Calculated properties

CCSD(T) embedded in MP2 gives PH3/Ge(100) (Si–Si dimer site) a binding energy for nondissociative adsorption of 0.660 eV, an energy barrier for H migration of 0.511 eV, a dissociated-state binding energy E_b of 2.42 eV and a dissociation exothermicity of 1.76 eV.
r2SCAN gives KLi2ThP2 [P-3m1] a density of 3.52 g/cc, a ΔE vs. competing phases of 59 meV per atom, a crystal binding energy relative to isolated atoms of 3.75 eV/atom and an electronic density of states at the Fermi level N(E_F) of 0.33 per eV per atom.
PBE gives TaWMo2 [Fm-3m, cubic] a net magnetization of 0.00 μ_B/atom.
PBE predicts that HfReSi [P-62m, hexagonal] has a cell volume per atom of 15.9 Å^3/atom.
r2SCAN predicts that Zr2Re6Pt [Immm, orthorhombic] has a formation energy of -0.07 eV/atom.
PBE predicts that deuterium in Rh-doped Cu (220 ppm Rh, 160 °C) has a migration energy of 0.341 eV and a trap binding energy of 0.194 eV.
r2SCAN predicts that TiMoPd6 [P6_3/mmc, hexagonal] has a net magnetization of 0.27 μ_B/atom.
r2SCAN predicts that Er11Au3 [Pnma] (remark: 4f moments left out; the magnetic order is undecided) has a net magnetization of 0.16 μ_B/atom.
r2SCAN gives CaGaAsF [R-3m, rhombohedral] a cell volume per atom of 19.4 Å^3/atom.
r2SCAN+rVV10 predicts that alpha-ZnAl2S4 has a m*_DOS,e of 0.89 m₀, a m*_e along the lightest axis of 0.43 m₀, a largest principal value of the conduction-band effective mass tensor of 0.43 m₀, a CB to CB+1 separation ΔE at the CBM k-point of 0.00 eV, a DOS effective mass m_d* for holes of 5.57 m₀ and an effective hole mass m_h* along the direction of smallest mass of 0.73 m₀.
PBE+D3 predicts that a 2D form of BiSbTe3 [R3m, rhombohedral] (2-layer stack) has a calculated band gap of 0.42 eV.
PET-OMAD-S (machine-learned potential) gives ordered In0.25Ga0.75Sb [P-4m2, tetragonal] a cell volume per atom of 30.0 Å^3/atom.
r2SCAN+rVV10 with independent particles and HSE06's gap gives InTe [R3m, rhombohedral] a high-frequency dielectric constant ε_∞ in the independent-particle approximation of 8.96, a polarization anisotropy of the absorption onset of 1.05 eV, a maximum theoretical power conversion efficiency (PCE) of a solar absorber layer 500 nm thick of 24.0 % and an α at λ = 589 nm of 2.53 per μm.
r2SCAN+rVV10 gives WSBr4 [I4, tetragonal] a density of 4.87 g/cc, a ΔE vs. competing phases of 26 meV per atom and a crystal binding energy relative to isolated atoms of 3.45 eV/atom. Measurements on WSBr4 (P21/c) find a density of 5.06 g/cm³ (single crystal, X-ray density, X-ray diffraction).
r2SCAN+rVV10 predicts that Zr2MnN [Cmcm] has a maximum magnetic moment on an individual atom of 3.85 Bohr magnetons, a magnetization of 0.67 T, a magnitude of the spin polarization at the Fermi level of 19 % and an energy of the lowest non-ferromagnetic order relative to the ferromagnetic state of 14 meV per magnetic atom.
PBEsol gives NaTl-type NaIn a DOS near E_F (about ±0.2 eV) of 0.233 states/eV per atom, an average Fermi velocity of 7.466 10⁵ m/s, a G_VRH of 13.14 GPa, a Young's modulus (Voigt–Reuss–Hill average) of 33.77 GPa, a C11 of 34.60 GPa and a C12 of 21.91 GPa.
PBEsol gives Zn2HgSSe2 [I-4m2, tetragonal] a C13 of 54.77 GPa, a C33 of 84.31 GPa, a C44 of 32.03 GPa, a polycrystalline Poisson's ratio ν (Hill average) of 0.337, a polycrystalline P-wave velocity of 3.920 km s⁻¹ and a transverse wave speed c_T in a polycrystalline solid of 1.945 km s⁻¹.
PBEsol gives ScNiSb [F-43m, cubic] (at the lattice parameters of LuNiSb) a largest on-site spin moment of 0.000 Bohr magnetons.
r2SCAN predicts that Pt4PbSb7 [R3, rhombohedral] has a density of 10.93 g/cc, a ΔE vs. competing phases of 29 meV per atom, a crystal binding energy relative to isolated atoms of 4.08 eV/atom and an electronic density of states at the Fermi level N(E_F) of 0.35 per eV per atom.
r2SCAN+U gives Na2CrH2F8 [C2/m, monoclinic] a density of 2.97 g/cc and a ΔE vs. competing phases of -16 meV per atom.
r2SCAN gives Y2O2Se [I4/mmm, tetragonal] a cell volume per atom of 17.6 Å^3/atom.
PBEsol predicts that the (10-11) facet of PtNi2 [P-3m1, trigonal] (6.4 Å thick film) has a DOS near E_F (about ±0.2 eV) of 1.654 states/eV per atom, a spin polarization near the Fermi level of -63.15 % and a largest on-site spin moment of 0.800 Bohr magnetons.
r2SCAN gives Cs2CrSe2 [Immm, orthorhombic] a cell volume per atom of 34.0 Å^3/atom.
PBEsol predicts that CaRuGe [P4/nmm, tetragonal] has a net magnetization of 0.00 μ_B/atom.